DFT results

formula & space group & system & theory & remark & result \\
\hline
monoclinic Gd$_2$HfO$_5$ & C2/c, No. 15 & at 300 kelvin & DFT-r2SCAN & - & phononic part of the thermal conductivity for heat flow along the crystallographic a axis 2.1 W m⁻¹ K⁻¹; phonon thermal conductivity along b 1.9 W m⁻¹ K⁻¹; lattice thermal conductivity along [001] 1.8 W m⁻¹ K⁻¹ \\
monoclinic Ba$_5$Fe$_3$W$_2$O$_{15}$ & C2/m, No. 12 & - & r2SCAN+U & - & convex hull distance ΔE$_{hull}$ 7 meV/atom; volumetric mass density 7.27 g cm⁻³ \\
Zr2SSeTe2 & P3m1 & - & r2SCAN+D3(BJ) & - & softest optical mode frequency at q = 0 (negative if unstable) 23.87 cm-1 \\
Rh(001) on In2O3(110) (bixbyite structure) & - & - & r2SCAN+rVV10 & - & interfacial distance 1.57 angstrom \\
NbN(100) (Fm$\bar{3}$m)/Cu(111) (Fm$\bar{3}$m) junction & - & - & r2SCAN+rVV10 & - & work of separation (WoS) 1.96 J/m2; shortest interatomic distance across the interface 2.58 angstrom; Φ(NbN) − Φ(Cu) -1.71 eV \\
monoclinic KTeO$_2$Br & P2$_1$/m, No. 11 & - & DFT-r2SCAN & - & principal EFG component V$_{zz}$ at the K site -0.56 ×10²¹ V/m²; electric field gradient asymmetry η at the potassium nucleus 0.56; magnitude of the K quadrupole coupling constant 0.811 MHz; highest nuclear quadrupole resonance frequency of potassium 0.426 MHz; principal EFG component V$_{zz}$ at the Te site -62.6 ×10²¹ V/m²; electric field gradient asymmetry η at the tellurium nucleus 0.38 \\
AuCrTe4 & P2/m & - & DFT-PBEsol & - & current-weighted MFP at 300 K 8.7 nm; absolute value of the transport spin polarization 0.0 % \\
La2HgI6 & P-31m & - & r2SCAN+rVV10 & - & in-plane electron effective mass m*$_{ab}$ 7.5 mₑ; electron effective mass along c 11 mₑ \\
stannite-type Cu$_2$CdGeTe$_4$ & - & inner-shell 2p electrons of Cu atoms, reference: copper, in space group 225 & DFT-r2SCAN & - & binding energy relative to the valence band maximum 932.70 eV; XPS chemical shift 0.00 eV; initial-state contribution to the core-level shift -0.76 eV; relaxation contribution to the binding energy shift 0.77 eV \\
monoclinic K$_3$MnF$_6$ & P2$_1$/c, No. 14 & - & r2SCAN+U & - & magnetization 0.28 T \\
hexagonal TiSe & P$\bar{6}$m2, No. 187 & - & DFT-HSE06 & without LO-TO splitting & ω$_{max}$(Γ) 300 cm-1 \\
orthorhombic Pb$_3$ZrTi$_2$O$_9$ & Pmm2, No. 25 & - & DFT-r2SCAN & - & elastic constant C$_{44}$ 44.0 GPa; elastic constant C$_{55}$ 31.9 GPa; elastic constant C$_{66}$ 90.7 GPa \\
tetragonal La$_2$W$_2$N$_5$ & P4/mmm, No. 123 & - & DFT-r2SCAN & - & La 5d partial density of states at the Fermi level per eV per La atom 0.090; La 4f partial density of states at the Fermi level per eV per La atom 0.062; W 5d partial density of states at the Fermi level per eV per W atom 0.50; N 2p partial density of states at the Fermi level per eV per N atom 0.084 \\
hexagonal WTeSe & P$\bar{6}$m2, No. 187 & - & r2SCAN+rVV10 & - & convex hull distance ΔE$_{hull}$ 49 meV/atom; E$_{coh}$ per atom 4.85 eV per atom; volumetric mass density 9.38 g cm⁻³; formation energy with SOC -0.288 eV per atom \\
Fm-3m Al(111) on R-3m YOF(0001) & - & - & r2SCAN+rVV10 & this method failed a lab check: work of separation & work of separation (WoS) 0.352 J/m2 \\
Sr2NiRuO6 & Fm-3m & - & r2SCAN+U & - & magnetic moment 0.40 Bohr magnetons per atom \\
orthorhombic MnPd$_6$Pt$_5$ & Cmmm, No. 65 & - & DFT-r2SCAN & - & cell volume per atom 15.0 A^3/atom \\
triclinic Y$_2$Mn$_{17}$C$_2$ & P1, No. 1 & - & DFT-r2SCAN & - & Y 4d partial density of states at the Fermi level per eV per Y atom 0.67; Mn 3d partial density of states at the Fermi level per eV per Mn atom 0.60; C 2p partial density of states at the Fermi level per eV per C atom 0.15 \\
AsS2 & P21 & holes & HSE06+SOC & - & thermopower at 900 K for a doping level of 1e+18 cm⁻³ 676 μV/K; thermopower at 900 K for a doping level of 1e+19 cm⁻³ 478 μV/K; thermopower at 900 K for a doping level of 1e+20 cm⁻³ 283 μV/K; thermopower at 900 K for a doping level of 1e+21 cm⁻³ 110 μV/K \\
trigonal La$_3$SbBi$_2$ & P$\bar{3}$m1, No. 164 & - & DFT-PBEsol & - & D(E) averaged from about 0.2 eV below to about 0.2 eV above E$_F$ 0.156 states/eV per atom \\
monoclinic K$_5$EuMo$_4$O$_{16}$ & P2/m, No. 10 & - & DFT-r2SCAN & - & magnetic moment 0.23 Bohr magnetons per atom \\
orthorhombic Ca$_2$Al$_2$Hf$_2$O$_9$ & Pbcn, No. 60 & vacancy on the oxygen sublattice, defect on 8d at 0.01, 0.23, 0.93, under the growth conditions where it forms most easily & r2SCAN with HSE06 band edges & further charges may be stable & ΔE$_f$(q = +2) with the Fermi energy at the VBM -6.48 eV; ΔE$_f$(q = +1) with the Fermi energy at the VBM -2.49 eV; ΔE$_f$(q = 0) with the Fermi energy at the VBM 1.29 eV; ΔE$_f$(q = -1) with the Fermi energy at the VBM 7.43 eV; ΔE$_f$(q = -2) with the Fermi energy at the VBM 13.68 eV \\
tetragonal Al$_2$TeSe$_2$ & I4$_1$md, No. 109 & vacancy on the selenium sublattice, at the chemical potential limit most favorable to the defect & r2SCAN+rVV10 with HSE06 band edges & - & ΔE$_f$(q = +2) with the Fermi energy at the VBM -0.01 eV; ΔE$_f$(q = +1) with the Fermi energy at the VBM 1.71 eV; ΔE$_f$(q = 0) with the Fermi energy at the VBM 1.74 eV; ΔE$_f$(q = -1) with the Fermi energy at the VBM 3.76 eV; ΔE$_f$(q = -2) with the Fermi energy at the VBM 6.37 eV \\
rhombohedral PtZnPb$_2$O$_6$ & R3, No. 146 & - & DFT-r2SCAN & - & enthalpy of formation -1.05 eV per atom \\
CuAlAt4 & I-4 & - & r2SCAN+rVV10 & - & convex hull distance ΔE$_{hull}$ 0.0 meV/atom; volumetric mass density 6.69 g cm⁻³; formation energy with SOC -0.221 eV per atom \\
Ba2Ir3O8 & C2/m & - & DFT-r2SCAN & - & cell volume per atom 15.1 A^3/atom \\
Na14Cd2O9 & P-3 & Na on Cd's site, in the growth that favours it most & r2SCAN with HSE06 band edges & further charges may be stable & ΔE$_f$(q = +1) with the Fermi energy at the VBM 1.27 eV; ΔE$_f$(q = -1) with the Fermi energy at the VBM 2.05 eV \\
trigonal RbScCr$_2$O$_8$ & P$\bar{3}$m1, No. 164 & - & DFT-HSE06 & - & calculated energy band gap 3.70 eV \\
Pb$_{0.75}$Fe$_{0.25}$S & Fm$\bar{3}$m, No. 225 & random solid solution & r2SCAN+rVV10 & The cell didn't keep the structure that is given, since its atoms lie 0.40 Å (rms) from their sites and it was strained by 4%, so its values are those of a distorted form & mean absolute spin magnetic moment within Fe atomic spheres 3.32 μB \\
InNb(PO4)2(SO4) & Cc & - & DFT-HSE06 & - & calculated minimum direct band gap 4.29 eV; calculated E$_g$ (with SOC) 4.29 eV \\
monoclinic CdSbP & C2, No. 5 & - & r2SCAN+rVV10 & - & average QTAIM atomic volume of Cd 22.9 Å^3; average QTAIM atomic volume of Sb 31.6 Å^3; average QTAIM atomic volume of P 24.2 Å^3 \\
triclinic C$_{40}$H$_{28}$O$_2$P$_2$ & P$\bar{1}$, No. 2 & - & r2SCAN+rVV10 shifted to the HSE06 gap & - & long-wavelength refractive index 1.91; optical dielectric constant 3.66; refractive index n (λ = 589 nm) 2.04; birefringence in the long-wavelength limit 0.310; birefringence Δn at 589 nm 0.494; V$_d$ 6.4 \\